r²SCAN predicts that MgZrZn<sub>2</sub> [P4/mmm] has an interband ε2 (3 eV) of 21 and an interband ε2 (5 eV) of 5.6.
r²SCAN predicts that CaMgRhIn<sub>3</sub> [Pmma] has an interband ε2 (0.5 eV) of 47, an interband ε2 (0.75 eV) of 20, an interband ε2 (1 eV) of 23, an interband ε2 (1.25 eV) of 22, an interband ε2 (1.5 eV) of 31 and an interband ε2 (2 eV) of 29.
r²SCAN gives Hf<sub>3</sub>Pt<sub>12</sub>Au [P4/mmm] an interband ε2 (3 eV) of 19 and an interband ε2 (5 eV) of 9.7.
r²SCAN predicts that LaRuPF [P4/nmm] has an interband ε2 (3 eV) of 7.6 and an interband ε2 (5 eV) of 7.0.
r²SCAN predicts that YNiAuSi2 [I-4m2] has an interband ε2 (3 eV) of 15 and an interband ε2 (5 eV) of 9.2.
r²SCAN gives Pd8Au2B [Imm2] an interband ε2 (0.5 eV) of 112, an interband ε2 (0.75 eV) of 55, an interband ε2 (1 eV) of 39, an interband ε2 (1.25 eV) of 30, an interband ε2 (1.5 eV) of 25 and an interband ε2 (2 eV) of 19.
r²SCAN gives Sr<sub>2</sub>MgPd<sub>3</sub>Ge<sub>4</sub> [P-4m2] an interband ε2 (3 eV) of 4.1 and an interband ε2 (5 eV) of 6.7.
r²SCAN predicts that Sr2MgZn [P4/mmm] has an interband ε2 (0.5 eV) of 76, an interband ε2 (0.75 eV) of 37, an interband ε2 (1 eV) of 14, an interband ε2 (1.25 eV) of 11, an interband ε2 (1.5 eV) of 11 and an interband ε2 (2 eV) of 12.
r²SCAN gives ScZrRuGa [P4mm] an interband ε2 (3 eV) of 17 and an interband ε2 (5 eV) of 13.
r²SCAN predicts that B2 RuAl [Pm-3m] has an interband ε2 (3 eV) of 11 and an interband ε2 (5 eV) of 5.7.
r²SCAN predicts that YMg<sub>9</sub>Zn<sub>3</sub> [C2/m] has an interband ε2 (3 eV) of 8.4 and an interband ε2 (5 eV) of 2.0.
r²SCAN gives CuAgAuGa [F-43m] an interband ε2 (3 eV) of 13 and an interband ε2 (5 eV) of 5.3.